Computed values

r2SCAN+rVV10 predicts that MnCrS$_4$ (P2/m, monoclinic) has an energy above hull of 71 meV/atom, a cohesive energy of 4.03 eV/atom, a states at Fermi level of 0.35 per eV per atom, an unenhanced Sommerfeld coefficient of 4.98 mJ/(mol K²) and a density of 3.58 g/cm³. r2SCAN predicts that CuNiSe$_4$ (P2$_1$/c, monoclinic) has an energy above hull of 0.0 meV/atom, a cohesive energy of 3.34 eV/atom, a states at Fermi level of 0.34 per eV per atom, an unenhanced Sommerfeld coefficient of 4.80 mJ/(mol K²) and a density of 6.51 g/cm³. r2SCAN predicts that Y$_2$Ti$_2$Fe$_{15}$ (R-3m, rhombohedral) has an energy above hull of 27 meV/atom, a cohesive energy of 4.66 eV/atom, a states at Fermi level of 0.47 per eV per atom, an unenhanced Sommerfeld coefficient of 21.1 mJ/(mol K²) and a density of 6.86 g/cm³. r2SCAN+U predicts that MnGa$_4$O$_8$ (C2/m, monoclinic) has an isochoric heat capacity (50 K) of 23 J/(mol K), an isochoric heat capacity (100 K) of 82 J/(mol K), an isochoric heat capacity (200 K) of 178 J/(mol K), an isochoric heat capacity (298 K) of 234 J/(mol K), an isochoric heat capacity (600 K) of 295 J/(mol K) and an isochoric heat capacity (1000 K) of 313 J/(mol K). PBEsol+DMFT predicts that Nb4N5 (I4/m) has an electronic heat capacity coefficient γ of 4.392 mJ/(mol K²). PBEsol+DMFT gives TaVN$_2$ (Cmc2$_1$, orthorhombic) an electronic heat capacity coefficient γ of 0.604 mJ/(mol K²). r2SCAN gives LaNi2Si (P63/mmc) an energy above hull of 12 meV/atom, a cohesive energy of 5.13 eV/atom, a states at Fermi level of 0.58 per eV per atom, an unenhanced Sommerfeld coefficient of 5.48 mJ/(mol K²) and a density of 6.76 g/cm³. r2SCAN gives Nb$_5$Si$_4$ (P6$_3$/mcm, hexagonal) an energy above hull of 70 meV/atom, a cohesive energy of 6.27 eV/atom, a states at Fermi level of 0.44 per eV per atom, an unenhanced Sommerfeld coefficient of 9.45 mJ/(mol K²) and a density of 6.79 g/cm³. r2SCAN predicts that Ho$_3$Ni$_6$Si$_2$ (Im-3m, cubic) has an energy above hull of 0.0 meV/atom, a states at Fermi level of 0.25 per eV per atom, an unenhanced Sommerfeld coefficient of 6.6 mJ/(mol K²) and a density of 9.19 g/cm³. r2SCAN predicts that Ca$_6$AgIn$_2$ (P4$_2$/mnm, tetragonal) has an energy above hull of 15 meV/atom, a cohesive energy of 2.63 eV/atom, a states at Fermi level of 0.32 per eV per atom, an unenhanced Sommerfeld coefficient of 6.84 mJ/(mol K²) and a density of 3.39 g/cm³. r2SCAN gives LaAlO3 (Imma) an isochoric heat capacity (50 K) of 12.5 J/(mol K), an isochoric heat capacity (100 K) of 35.0 J/(mol K), an isochoric heat capacity (200 K) of 72.0 J/(mol K), an isochoric heat capacity (298 K) of 93.5 J/(mol K), an isochoric heat capacity (600 K) of 115.0 J/(mol K) and an isochoric heat capacity (1000 K) of 121.0 J/(mol K). In the lab, La2Al2O6 (R-3c) shows a heat capacity of 185.29 J/(mol K) (298 K). PBEsol+DMFT gives CaNi$_2$SiAs (I4mm, tetragonal) an electronic heat capacity coefficient γ of 8.570 mJ/(mol K²). r2SCAN gives quaternary Heusler MnFeCoSi an energy above hull of 71 meV/atom, a cohesive energy of 4.63 eV/atom, a states at Fermi level of 0.30 per eV per atom, an unenhanced Sommerfeld coefficient of 2.84 mJ/(mol K²) and a density of 7.63 g/cm³. r2SCAN gives HfZrNi10 (Pmmm) an energy above hull of 48 meV/atom, a cohesive energy of 5.15 eV/atom, a states at Fermi level of 0.80 per eV per atom, an unenhanced Sommerfeld coefficient of 22.6 mJ/(mol K²), a density of 9.54 g/cm³ and a formation energy with spin-orbit coupling of -0.269 eV/atom. r2SCAN predicts that V$_2$Ru$_3$In (P4/mmm, tetragonal) has an energy above hull of 0.0 meV/atom, a cohesive energy of 5.41 eV/atom, a states at Fermi level of 0.76 per eV per atom, an unenhanced Sommerfeld coefficient of 10.80 mJ/(mol K²) and a density of 9.95 g/cm³. r2SCAN+rVV10 predicts that Ba$_2$Zn$_2$P$_3$ (C2/m, monoclinic) has a vibrational entropy (50 K) of 30.8 J/(mol K), a vibrational entropy (100 K) of 90.3 J/(mol K), a vibrational entropy (200 K) of 183.4 J/(mol K), a vibrational entropy (298 K) of 247.1 J/(mol K), a vibrational entropy (600 K) of 364.7 J/(mol K) and a vibrational entropy (1000 K) of 452.9 J/(mol K). PBEsol gives Ba$_2$SrB$_2$O$_6$ (R-3m, rhombohedral) a lowest optical phonon at the zone centre (negative if imaginary) of 89.98 cm⁻¹, a mean electronic relative permittivity of 3.408, a mean linear thermal expansion coefficient at 300 K of 11.28 10⁻⁶/K, a mean Grüneisen parameter at 300 K of 1.281, a heat capacity at constant pressure at 300 K of 199.8 J/(mol K) and an entropy at 298.15 K of 250.5 J/(mol K). r2SCAN+U+rVV10 predicts that K$_3$Co$_2$Cl$_8$ (P-1, triclinic) has an energy above hull of 61 meV/atom, a states at Fermi level of 0.51 per eV per atom, an unenhanced Sommerfeld coefficient of 15.5 mJ/(mol K²) and a density of 2.42 g/cm³. r2SCAN predicts that half-Heusler HfPdSn (F-43m) has an isochoric heat capacity (50 K) of 25.2 J/(mol K), an isochoric heat capacity (100 K) of 53.1 J/(mol K), an isochoric heat capacity (200 K) of 68.4 J/(mol K), an isochoric heat capacity (298 K) of 71.7 J/(mol K), an isochoric heat capacity (600 K) of 74.1 J/(mol K) and an isochoric heat capacity (1000 K) of 74.7 J/(mol K). r2SCAN+rVV10 predicts that Ag3ReBr6Cl2 (C2/m) has an energy above hull of 40 meV/atom, a cohesive energy of 2.88 eV/atom, a states at Fermi level of 0.38 per eV per atom, an unenhanced Sommerfeld coefficient of 10.7 mJ/(mol K²), a density of 5.55 g/cm³ and a formation energy with spin-orbit coupling of -0.459 eV/atom. r2SCAN predicts that BaZrO$_3$ (I4/mcm, tetragonal) has a vibrational entropy (50 K) of 11.5 J/(mol K), a vibrational entropy (100 K) of 38.5 J/(mol K), a vibrational entropy (200 K) of 89.0 J/(mol K), a vibrational entropy (298 K) of 128.0 J/(mol K), a vibrational entropy (600 K) of 206.5 J/(mol K) and a vibrational entropy (1000 K) of 268.0 J/(mol K). Experimentally, BaZrO3 (cubic, Pm-3m) has a standard entropy of 125 J/(mol K). r2SCAN gives Zr$_3$Ni$_{20}$B$_6$ (Fm-3m, cubic) a vibrational entropy (50 K) of 32 J/(mol K), a vibrational entropy (100 K) of 165 J/(mol K), a vibrational entropy (200 K) of 461 J/(mol K), a vibrational entropy (298 K) of 693 J/(mol K), a vibrational entropy (600 K) of 1157 J/(mol K) and a vibrational entropy (1000 K) of 1520 J/(mol K). r2SCAN predicts that CaNiCN (P4/nmm, tetragonal) has an energy above hull of 45 meV/atom, a cohesive energy of 5.36 eV/atom, a states at Fermi level of 0.30 per eV per atom, an unenhanced Sommerfeld coefficient of 2.88 mJ/(mol K²) and a density of 4.71 g/cm³. r2SCAN predicts that Y$_2$Pd$_6$P (Fm-3m, cubic) has an energy above hull of 62 meV/atom, a cohesive energy of 4.91 eV/atom, a states at Fermi level of 0.39 per eV per atom, an unenhanced Sommerfeld coefficient of 8.19 mJ/(mol K²) and a density of 8.93 g/cm³.